Ba2Na3S6U (#12)
functional: r2SCAN+rVV10
cell volume per atom: 26.4 Å^3/atom

LaFeGe (I41md)
functional: HSE06
remark: not the ground state
formation energy from the elements: -0.53 eV atom⁻¹

MgS3SeZn3 (#38)
functional: PBEsol
formation energy from the elements: -0.93 eV atom⁻¹

Pd8Al2Se (P4/mmm)
functional: r2SCAN
B0: 164 GPa

TlAc(SeO3)2 (R-3)
functional: r2SCAN
r2SCAN gap without SOC: 4.03 eV

K3CdF7 (Cm)
functional: HSE06
size of the largest magnetic moment inside any fluorine atomic sphere: 0.49 μB

GaPt2SbZr2 (#122)
functional: r2SCAN
Vzz at the Zr nucleus: -2.83 ×10²¹ V/m²
EFG asymmetry parameter η at the Zr site: 0.94
Zr quadrupolar coupling constant CQ (absolute value): 12.0 MHz
highest-frequency Zr NQR line: 3.21 MHz
Vzz at the Ga nucleus: -0.63 ×10²¹ V/m²
EFG asymmetry parameter η at the Ga site: 0.00

O-terminated diamond(001)/TiB2 interface
functional: r2SCAN with HSE06 band edges
remark: this method failed its lab check
barrier height ΦBn: 3.47 eV
barrier height ΦBp: 1.83 eV

ReSe4Tc2 (#1)
functional: r2SCAN
Re 5d partial density of states at the Fermi level per eV per Re atom: 0.24
Tc 4d partial density of states at the Fermi level per eV per Tc atom: 0.41
Se 4p partial density of states at the Fermi level per eV per Se atom: 0.063

Fe2W Laves phase
functional: r2SCAN with spin-orbit coupling in second variation
orbital magnetic moment of the most magnetic atom (r2SCAN): 0.048 μB

CaGeNNi (#129)
functional: r2SCAN
σ_abs/V for a small spherical nanoparticle in water at λ = 400–700 nm: 19 μm²/μm³
σ_abs/V for a small spherical nanoparticle in water at λ = 700–1350 nm: 8.4 μm²/μm³

NaNb6Te8 (#147)
functional: r2SCAN
crystal density: 7.18 g/cm³
formation energy with respect to competing phases: 21 meV/atom
E_coh per atom: 4.44 eV atom⁻¹
Fermi-level density of states: 0.21 per eV per atom

InTaTi6 (#166)
functional: r2SCAN
average QTAIM charge of Ti: 0.62 e
average QTAIM charge of Ta: -2.04 e
average QTAIM charge of In: -1.69 e

Ag2GeSe4Zn (#82), Se vacancy defect, in the growth that favours it most
functional: r2SCAN with HSE06 band edges
remark: further charges may be stable
formation energy with the Fermi level at midgap: 1.54 eV

a-Al25Si12.5O62.5, Cl substitutional on O, mean over sites
functional: HSE06
remark: this method failed its lab check; a learned potential made the glass; HSE06 spreads holes too much in silica; the carrier often lies away from the defect
(0/+1) defect level above the top of the valence band: 4.78 eV
(0/+1) defect level below the bottom of the conduction band: 0.96 eV
(−1/0) defect level above the top of the valence band: 4.07 eV
(−1/0) defect level below the bottom of the conduction band: 1.67 eV
(−1/+1) defect level above the top of the valence band: 4.42 eV
(−1/+1) defect level below the bottom of the conduction band: 1.31 eV

Si4Ta3Te4Zr (#107)
functional: HSE06+D3(BJ)
wavenumber of the lowest-lying optical phonon at the Brillouin zone centre (negative if imaginary): 78.37 cm⁻¹

Hf2Rh3Zn2 (#12)
functional: r2SCAN
5d orbital population per Hf atom (occupied states): 3.0
mean energy of the filled hafnium 5d states measured from the Fermi level: -2.99 eV
4d orbital population per Rh atom (occupied states): 8.4
mean energy of the filled rhodium 4d states measured from the Fermi level: -2.88 eV
3d orbital population per Zn atom (occupied states): 9.9
mean energy of the filled zinc 3d states measured from the Fermi level: -7.34 eV

As2BaNbRu (#119)
functional: r2SCAN
B0: 84 GPa

AlN7Y6 (#139)
functional: r2SCAN
crystal density: 5.583 g/cm³
average nearest-neighbor distance: 2.292 Å
lattice constant a: 3.430 Å
c-axis length: 33.30 Å
average distance from the Y site to its 6 nearest neighbors: 2.427 Å

Ga2PdYZn (#119)
functional: r2SCAN
plasma energy: 5.71 eV
√⟨v_F²⟩: 6.67 ×10⁵ m/s
product of resistivity and mean free path: 11.3 ×10⁻¹⁶ Ω m²
smallest intraband plasma frequency: 5.50 eV
ωp,max: 6.09 eV
ρλ product along the best axis: 9.95 ×10⁻¹⁶ Ω m²

CuLa2Ni16 (#160)
functional: r2SCAN
remark: metallic, and in good metals electrons carry most of the heat
Pugh's ductility index (B/G): 2.13
P-wave velocity VP: 5.37 km s⁻¹
transverse wave speed cT: 2.88 km s⁻¹
average elastic wave velocity vm: 3.22 km s⁻¹
characteristic Debye temperature Θ: 410 K
minimum lattice thermal conductivity: 1.1 W m⁻¹ K⁻¹

lanthanum(III) selenide (#11), at 300 K
functional: r2SCAN+rVV10
a-axis lattice thermal conductivity: 2.1 W m⁻¹ K⁻¹
lattice thermal conductivity along the b axis: 3.0 W m⁻¹ K⁻¹
κL along c: 1.8 W m⁻¹ K⁻¹

Ga4Ni6Y (#187)
functional: r2SCAN
4p orbital population per Ga atom (occupied states): 2.5
mean energy of the filled gallium 4p states measured from the Fermi level: -3.59 eV

GeMn2Ni9 (#123)
functional: r2SCAN
dNN(Ni–Ge): 2.49 Å
nearest-neighbour Ni–Ni distance: 2.49 Å
dNN(Mn–Ni): 2.50 Å